DFT results

[r2SCAN] Ba2Ag15Ga2 in #166: absorption of a small sphere in water (400 to 700 nm) = 32 μm²/μm³, absorption of a small sphere in water (700 to 1350 nm) = 3.1 μm²/μm³
[r2SCAN] TlAgBeF4 in #11: hole mass (at 4° from a) = 3.3 m_e, hole mass (at 4° from the normal to the ab plane) = 10 m_e, hole mass (along b) = 19 m_e
[r2SCAN] Fe2Ga in P63/mmc: reflectance (450 nm) = 51 %, reflectance (550 nm) = 54 %, reflectance (633 nm) = 54 %, reflectance (650 nm) = 54 %
[r²SCAN+rVV10 shifted to the HSE06 gap] C4H6N2O7SSr in #2: refractive index at long wavelengths = 1.71, electronic permittivity = 2.91, refractive index at 589 nm = 1.74, birefringence at long wavelengths = 0.255, birefringence at 589 nm = 0.291, Abbe number = 28
[SevenNet-l3i5 (machine-learned potential)] VSi2 in #70 (remark: without LO-TO splitting): highest zone-center phonon = 446 cm⁻¹
[r2SCAN] ZnIrF6 in #163: bulk modulus = 49 GPa
[HSE06] CoZrF6 in #166: electronic permittivity = 2.06, refractive index = 1.44, birefringence = 0.004, reflectance below the gap = 0.032, electronic polarisability = 8.24 Å³ per formula unit
[r2SCAN] Mg5Au2Ge in #55: width of hyperbolic range = 0.00 eV, mean interband ε2 from 800 to 2500 nm = 52
[r²SCAN+DMFT at 600 K with a fixed double counting] MnCoAl2 in #139, double counting: fixed, kelvin: 600: magnetic ions' share of the states at the poorer edge of the gap by DMFT, taken as 0 if there is no gap or a wide band sets it = 0.00 %
[r²SCAN+rVV10 with HSE06 band edges] R-3m NaTmS2(0001) on P63/mmc InGaO3(10-10) (remark: 4f levels left out): valence offset (film less substrate) = 2.10 eV, conduction offset (film less substrate) = 1.97 eV
[r2SCAN] ZrCoRu2B in #123: states at the Fermi level per eV per atom of its element (Zr 4d) = 0.096, states at the Fermi level per eV per atom of its element (Co 3d) = 0.56, states at the Fermi level per eV per atom of its element (Ru 4d) = 0.63, states at the Fermi level per eV per atom of its element (B 2p) = 0.042
[r²SCAN+rVV10] Fr2Hg3Po2 in #12: nearest neighbours (Hg–Hg) = 2.76 Å, nearest neighbours (Hg–Po) = 2.98 Å, nearest neighbours (Fr–Hg) = 3.80 Å
[r2SCAN] Zr5Ru4Zn in #123: field gradient Vzz (Zn) = 3.34 ×10²¹ V/m², field gradient's asymmetry (Zn) = 0.00, quadrupole coupling size (Zn) = 9.84 MHz, highest NQR line (Zn) = 2.95 MHz
[r2SCAN] W2GaC in #194: lowest optical phonon at the zone centre (negative if imaginary) = 59.89 cm⁻¹
[r²SCAN with HSE06 band edges] K4Er3ScO8 in R-3m, Cr on Sc's site: unpaired electrons (charge +3) = 0.00, unpaired electrons (charge +2) = 1, unpaired electrons (charge +1) = 2, unpaired electrons (charge 0) = 3, unpaired electrons (charge -1) = 4, unpaired electrons (charge -2) = 5
[r2SCAN] V2W3Mo2 in #12: mean Bader basin volume (V) = 10.6 Å³, mean Bader basin volume (W) = 17.5 Å³, mean Bader basin volume (Mo) = 15.8 Å³